{"formula": "Zr₃SnO₈", "sg": "Immm, orthorhombic", "xc": "DFT (LDA)", "volume of the conventional unit cell (Z = 2) [Å³]": 292.4}
{"formula": "FeIr₄Al₃", "sg": "P4/mmm, tetragonal", "xc": "DFT-r2SCAN", "volume of the conventional unit cell (8 atoms) [Å³]": 107.8, "volume per atom [Å³]": 13.47}